DFT results

At the DFT-r2SCAN level, IrCoNb (#194) shows an absolute local spin moment on Nb including SOC of 0.18 μ_B and an absolute local spin moment on Co including SOC of 1.09 μ_B.